Computed values

DFT-PBE gives Pd$_4$GeSi$_3$ (R3) a cell volume (hexagonal axes) of 360.5 Å³, a number of formula units Z of 3 and a volume per atom of 15.02 Å³.